Simulation summary

At the r2SCAN level, YAu4Zn3 (R-3m) shows an interband ε_2 at 0.5 eV of 46, an interband ε_2 at 0.75 eV of 48, an interband ε_2 at 1 eV of 45, an interband ε_2 at 1.25 eV of 40, an interband ε_2 at 1.5 eV of 27 and an interband ε_2 at 2 eV of 13.
At the r²SCAN+rVV10 level, BaZnSb₂ (Pnma) shows an interband ε_2 at 0.5 eV of 22, an interband ε_2 at 0.75 eV of 20, an interband ε_2 at 1 eV of 13, an interband ε_2 at 1.25 eV of 10, an interband ε_2 at 1.5 eV of 12 and an interband ε_2 at 2 eV of 11.
At the r2SCAN level, HfPd₆Sb (P4/mmm) shows an interband ε_2 at 0.5 eV of 17, an interband ε_2 at 0.75 eV of 25, an interband ε_2 at 1 eV of 27, an interband ε_2 at 1.25 eV of 30, an interband ε_2 at 1.5 eV of 30 and an interband ε_2 at 2 eV of 26.
According to r2SCAN, Sr₂PtZn₆ (P3̄m1) has an interband ε_2 at 3 eV of 7.2 and an interband ε_2 at 5 eV of 3.9.
According to r2SCAN, Y2ScPt7P3 (I-4m2) has an interband ε_2 at 0.5 eV of 26, an interband ε_2 at 0.75 eV of 19, an interband ε_2 at 1 eV of 22, an interband ε_2 at 1.25 eV of 28, an interband ε_2 at 1.5 eV of 23 and an interband ε_2 at 2 eV of 23.
According to r2SCAN, La₆Zn₇ (R3̄m) has an interband ε_2 at 0.5 eV of 121, an interband ε_2 at 0.75 eV of 68, an interband ε_2 at 1 eV of 54, an interband ε_2 at 1.25 eV of 48, an interband ε_2 at 1.5 eV of 41 and an interband ε_2 at 2 eV of 23.
According to r2SCAN, La₂Au₃Al (Pmm2) has an interband ε_2 at 0.5 eV of 106, an interband ε_2 at 0.75 eV of 66, an interband ε_2 at 1 eV of 36, an interband ε_2 at 1.25 eV of 23, an interband ε_2 at 1.5 eV of 17 and an interband ε_2 at 2 eV of 11.
At the r2SCAN level, Ir₃Si₂ (P3̄m1) shows an interband ε_2 at 3 eV of 13 and an interband ε_2 at 5 eV of 8.9.
According to r2SCAN, Ta₄MoMn (P4/mmm) has an interband ε_2 at 3 eV of 22 and an interband ε_2 at 5 eV of 14.
At the r2SCAN level, Sr₃Mg₇Zn₂ (R3̄m) shows an interband ε_2 at 3 eV of 6.5 and an interband ε_2 at 5 eV of 1.9.
At the r2SCAN level, ScMgPd₄Ga₂ (R3̄m) shows an interband ε_2 at 3 eV of 9.6 and an interband ε_2 at 5 eV of 8.8.
According to r2SCAN, Gd2Ni7 (R-3m) has an interband ε_2 at 0.5 eV of 74, an interband ε_2 at 0.75 eV of 59, an interband ε_2 at 1 eV of 43, an interband ε_2 at 1.25 eV of 37, an interband ε_2 at 1.5 eV of 30 and an interband ε_2 at 2 eV of 24.
At the r2SCAN level, Cu3Sn (R-3m) shows an interband ε_2 at 0.5 eV of 137, an interband ε_2 at 0.75 eV of 82, an interband ε_2 at 1 eV of 55, an interband ε_2 at 1.25 eV of 41, an interband ε_2 at 1.5 eV of 37 and an interband ε_2 at 2 eV of 26.
At the r²SCAN+rVV10 level, BaSrSb (F-43m) shows an interband ε_2 at 3 eV of 9.2 and an interband ε_2 at 5 eV of 5.7.
At the r2SCAN level, RhPd₂Pt₆ (C2/m) shows an interband ε_2 at 0.5 eV of 156, an interband ε_2 at 0.75 eV of 68, an interband ε_2 at 1 eV of 42, an interband ε_2 at 1.25 eV of 30, an interband ε_2 at 1.5 eV of 24 and an interband ε_2 at 2 eV of 16.
At the r2SCAN level, VMo5Rh6 (Immm) shows an interband ε_2 at 0.5 eV of 24, an interband ε_2 at 0.75 eV of 26, an interband ε_2 at 1 eV of 38, an interband ε_2 at 1.25 eV of 48, an interband ε_2 at 1.5 eV of 50 and an interband ε_2 at 2 eV of 42.
At the r2SCAN level, Y₅PtIn₂ (Pbam) shows an interband ε_2 at 0.5 eV of 60, an interband ε_2 at 0.75 eV of 39, an interband ε_2 at 1 eV of 36, an interband ε_2 at 1.25 eV of 30, an interband ε_2 at 1.5 eV of 20 and an interband ε_2 at 2 eV of 16.
At the r2SCAN level, Ba4Au (Pm-3m) shows an interband ε_2 at 3 eV of 2.1 and an interband ε_2 at 5 eV of 2.7.
At the r2SCAN level, Rh₂HfSn (I4/mmm) shows an interband ε_2 at 3 eV of 16 and an interband ε_2 at 5 eV of 16.
At the r2SCAN level, Mn₂Co₂Pd₂GaAl (P4̄m2) shows an interband ε_2 at 3 eV of 12 and an interband ε_2 at 5 eV of 6.5.
At the r2SCAN level, MgIrAs (Pnma) shows an interband ε_2 at 3 eV of 12 and an interband ε_2 at 5 eV of 9.2.
At the r2SCAN level, Y2Pt3AgAl4 (P-4m2) shows an interband ε_2 at 0.5 eV of 103, an interband ε_2 at 0.75 eV of 54, an interband ε_2 at 1 eV of 36, an interband ε_2 at 1.25 eV of 24, an interband ε_2 at 1.5 eV of 19 and an interband ε_2 at 2 eV of 12.
At the r2SCAN level, LiPdGa₂ (Fm3̄m) shows an interband ε_2 at 0.5 eV of 48, an interband ε_2 at 0.75 eV of 20, an interband ε_2 at 1 eV of 16, an interband ε_2 at 1.25 eV of 13, an interband ε_2 at 1.5 eV of 13 and an interband ε_2 at 2 eV of 15.
According to r2SCAN, Sc₂AsO₂ (I4/mmm) has an interband ε_2 at 3 eV of 4.5 and an interband ε_2 at 5 eV of 5.7.
At the r2SCAN level, Sc2Ge (P4/nmm) shows an interband ε_2 at 0.5 eV of 20, an interband ε_2 at 0.75 eV of 21, an interband ε_2 at 1 eV of 14, an interband ε_2 at 1.25 eV of 16, an interband ε_2 at 1.5 eV of 17 and an interband ε_2 at 2 eV of 23.
According to r2SCAN, BaIr₆In₁₂ (R3̄m) has an interband ε_2 at 0.5 eV of 86, an interband ε_2 at 0.75 eV of 41, an interband ε_2 at 1 eV of 25, an interband ε_2 at 1.25 eV of 19, an interband ε_2 at 1.5 eV of 21 and an interband ε_2 at 2 eV of 18.
At the r2SCAN level, BaSrIn₄ (Imm2) shows an interband ε_2 at 3 eV of 14 and an interband ε_2 at 5 eV of 3.6.
At the r2SCAN level, Ba2AgAu (Pmc21) shows an interband ε_2 at 3 eV of 5.4 and an interband ε_2 at 5 eV of 4.2.
According to r2SCAN, Ru₂RhPt (P4mm) has an interband ε_2 at 0.5 eV of 185, an interband ε_2 at 0.75 eV of 108, an interband ε_2 at 1 eV of 84, an interband ε_2 at 1.25 eV of 71, an interband ε_2 at 1.5 eV of 53 and an interband ε_2 at 2 eV of 36.
At the r2SCAN level, MoRh5Ga4 (P4/mmm) shows an interband ε_2 at 0.5 eV of 52, an interband ε_2 at 0.75 eV of 37, an interband ε_2 at 1 eV of 32, an interband ε_2 at 1.25 eV of 31, an interband ε_2 at 1.5 eV of 27 and an interband ε_2 at 2 eV of 21.
According to r2SCAN, L21 MgNi₂Sb has an interband ε_2 at 3 eV of 12 and an interband ε_2 at 5 eV of 9.0.
According to r2SCAN, Pt₂PdAl (P4/mbm) has an interband ε_2 at 3 eV of 14 and an interband ε_2 at 5 eV of 6.0.